[r2SCAN] monoclinic NbBiO4 (space group C2/c): cell volume (Z = 4) = 316.1 Å³